First-principles data

Within PET-MAD-S 1.6 (machine-learned potential), ZrWSn2Se6S2 [C2/m] is found to have a volume of the unit cell of 618.5 Å³, a number of atoms in the cell of 24 and a volume per atom of 25.77 Å³.
cubic MgAgN [F-43m] was studied in LAK, where its volume of the unit cell equals 170.4 Å³ and its number of atoms in the cell equals 12.
KLiS [P63/mmc] was studied in r2SCAN, where its volume of the unit cell (Z = 2) equals 136.4 Å³ and its volume per atom equals 22.73 Å³.
AgAl7 [P4/mmm] was studied in r²SCAN+SOC, where its volume of the unit cell (8 atoms) equals 129.3 Å³.
Ba2Pt6AlP [R-3m] was studied in MACE-MPA-0 (machine-learned potential), where its volume of the unit cell (hexagonal axes, 30 atoms) equals 646.9 Å³.
YTlSnI6 [P312] was studied in r²SCAN+SOC, where its volume of the unit cell (Z = 1) equals 412.9 Å³ and its volume per atom equals 45.87 Å³.
Within r2SCAN, rhombohedral NaCa3Nb4N8 [R-3m] is found to have a volume of the unit cell (hexagonal axes) of 575.5 Å³ and a number of atoms in the cell of 48.
tetragonal CaGe2Zn2 [I4/mmm] was studied in LDA, where its volume of the unit cell (10 atoms) equals 180.2 Å³.